DFT results

[rSCAN] TaCo [R-3m]: total spin moment per formula unit = 1.61 μB
[r2SCAN+U] V2Si4O11 [P1]: total spin moment per formula unit = 0.00 μB
[LDA] Mg2Pd [Pnma]: total spin moment per formula unit = 0.00 μB
[r²SCAN] ScAlO3 [P21/c]: total spin moment per formula unit = 0.00 μB
[r²SCAN] Hf5Fe2Cu [Cmcm]: total spin moment per formula unit = 0.00 μB
[r²SCAN] Al3O3(PO4) [C2]: total spin moment per formula unit = 0.00 μB
[HSE] CoTa2O6 [P42/mnm] (remark: other calculations of this phase find no net moment): total spin moment per formula unit = 3.00 μB
[HSE] Rb2Tl12Te7 [P-3]: total spin moment per formula unit = 0.00 μB
[vdW-DF2] LuCu2O4 [I41/a]: total spin moment per formula unit = 0.00 μB
[optB86b-vdW] CrPd2Au [P4/mmm] (remark: other calculations of this phase find no net moment): total spin moment per formula unit = 3.37 μB
[AM05] MnPt3Cu [Cmcm] (remark: not the ground state): total spin moment per formula unit = 3.87 μB
[r²SCAN] Li2Pt4ZnAl [P4/mmm]: total spin moment per formula unit = 0.00 μB
[GGA-PBEsol] MnCdTe2 [R3m] (remark: not the ground state): total spin moment per formula unit = 5.0 μB
[BEEF-vdW] V2SnPt2Se10 [Cm] (remark: another spin order may be lower): total spin moment per formula unit = 2.41 μB
[vdW-DF] ZnVO3 [Cmcm]: total spin moment per formula unit = 1.0 μB
[SCAN+rVV10] CsCl-type MnRh (remark: other calculations of this phase find no net moment): total spin moment per formula unit = 4.15 μB
[optPBE-vdW] FeMnO3 [R-3]: total spin moment per formula unit = 1.0 μB
[r²SCAN] GaAlF6 [R32]: total spin moment per formula unit = 0.00 μB
[HSE] Ag2SiP2 [I-42d]: total spin moment per formula unit = 0.00 μB
[r²SCAN] MnFeOTe [P21/m]: total spin moment per formula unit = 1.21 μB
[GGA-PBEsol] monoclinic Cr5Te8: total spin moment per formula unit = 14.26 μB
[r2SCAN+U] Cr3TiV2O12 [Cm]: total spin moment per formula unit = 8.00 μB
[r2SCAN+rVV10] LiLaSb2 [P4/nmm]: total spin moment per formula unit = 0.00 μB
[r²SCAN] Ca2MgTeO6 [C2/m]: total spin moment per formula unit = 0.00 μB